K$_{3}$TaS$_{4}$ (Pnma, No. 62) / r2SCAN+rVV10 / √⟨u_a²⟩ of S at 298 K 0.144 Å / r.m.s. amplitude of vibration of sulfur parallel to the b axis at 298 K 0.170 Å / u$_{rms}$ of S along c at 298 K 0.158 Å